Computed values

half-Heusler LiAuSb; LDA; volume of the unit cell 245.5 Å³; number of formula units Z 4
Ba24SbN7F24 [Cm]; r2SCANh; unit cell volume 2657 Å³; number of formula units Z 2
NiZnPBr [#160]; LDA; volume of the conventional unit cell (hexagonal axes) 189.0 Å³; number of atoms in the cell 12
K2LuGaO4 [P2/m]; MACE-MPA-0+D3(BJ) (machine-learned potential); unit cell volume (8 atoms) 109.9 Å³
Ca2Zn4B4ON [#65]; PBEsol; unit cell volume (Z = 2) 286.4 Å³
As4S5 [#11]; HSE06+D3; conventional cell volume (Z = 2) 426.2 Å³
SrV2(P2O7)2 [#2]; r2SCAN+U; cell volume 259.3 Å³; number of atoms in the cell 21
V3Cr5 [#123]; HISS+SOC; unit-cell volume (Z = 1) 93.55 Å³; volume per atom 11.69 Å³
NbTeF2 [#123]; r²SCAN; unit cell volume (4 atoms) 89.61 Å³
Ag2CO3 [#194]; PBE; conventional cell volume 171.0 Å³; number of formula units Z 2; volume per atom 14.25 Å³
HfMo3O6 [#10]; r²SCAN; unit-cell volume (Z = 6) 738.6 Å³; volume per atom 12.31 Å³
Li14MnCuO9 [#143]; SevenNet-0 (machine-learned potential); unit cell volume (Z = 1) 239.0 Å³
AlBAs2 [P-3m1]; PBE+D4; conventional cell volume (8 atoms) 139.8 Å³
Ta3SiGe4 [#215]; PBEsol; cell volume V 190.0 Å³; number of formula units Z 1; volume per atom 23.75 Å³
MgAuBi [P63/mmc]; HSE06; conventional cell volume (6 atoms) 137.7 Å³
MgGa2SnN4 [Pmm2]; PBEsol; unit-cell volume (Z = 1) 101.2 Å³